{"compound": "In2GaAl2P5", "space_group": "R3m", "method": "GFN1-xTB (tight binding)", "cell volume V (hexagonal axes) [Å³]": 704.0, "number of formula units Z": 3}
{"compound": "Fe3O4", "space_group": "Cmcm, orthorhombic", "method": "r²SCAN", "unit cell volume (Z = 4) [Å³]": 269.4, "volume per atom [Å³]": 9.620}
{"compound": "In3PS3", "space_group": "Pmn21", "method": "r²SCAN+rVV10", "volume of the conventional unit cell (Z = 2) [Å³]": 367.2}
{"compound": "CrTaHfN3", "space_group": "Imm2, orthorhombic", "method": "PET-OMat-S (machine-learned potential)", "remark": "doubtful: it relaxed to a cell whose proportions differ from the given one's by over 8%", "unit cell volume (Z = 2) [Å³]": 130.8}
{"compound": "FeTa", "space_group": "Pm-3m, cubic", "method": "r²SCAN", "volume of the unit cell [Å³]": 28.70, "number of atoms in the cell": 2}
{"compound": "Ti2Ta2Si3Ge", "space_group": "Pm, monoclinic", "method": "PET-OMat-S (machine-learned potential)", "unit cell volume [Å³]": 126.7, "number of formula units Z": 1, "volume per atom [Å³]": 15.84}
{"compound": "OsBa2RbO5", "space_group": "Immm, orthorhombic", "method": "r²SCAN", "unit-cell volume [Å³]": 307.8, "number of formula units Z": 2, "volume per atom [Å³]": 17.10}
{"compound": "AlZn2AgSe4", "space_group": "I-4, tetragonal", "method": "r²SCAN+rVV10", "volume of the conventional unit cell [Å³]": 373.3, "number of formula units Z": 2}
{"compound": "Au2Ho", "space_group": "I4/mmm, tetragonal", "method": "r²SCAN", "conventional cell volume (6 atoms) [Å³]": 122.8}
{"compound": "Al6AsP5", "space_group": "R3, rhombohedral", "method": "MS2", "conventional cell volume (hexagonal axes) [Å³]": 752.8, "number of atoms in the cell": 36}
{"compound": "Hf7PtBa8O24", "space_group": "P-3m1, trigonal", "method": "r²SCAN", "conventional cell volume (Z = 1) [Å³]": 593.2}
{"compound": "In4CoMg", "space_group": "I4/mcm, tetragonal", "method": "r²SCAN", "cell volume (24 atoms) [Å³]": 510.7}
{"compound": "Sn5C", "space_group": "P3m1, trigonal", "method": "vdW-DF", "unit-cell volume (Z = 1) [Å³]": 193.2}
{"compound": "Ti2HfN2", "space_group": "C2/m, monoclinic", "method": "PET-OMat-S (machine-learned potential)", "unit cell volume [Å³]": 124.5, "number of formula units Z": 2}
{"compound": "Sn2CGe", "space_group": "R3m", "method": "PET-MAD-S 1.6 (machine-learned potential)", "unit cell volume (hexagonal axes, 12 atoms) [Å³]": 262.8}
{"compound": "NiHo2B10", "space_group": "Pbam, orthorhombic", "method": "r²SCAN", "cell volume V (26 atoms) [Å³]": 251.4}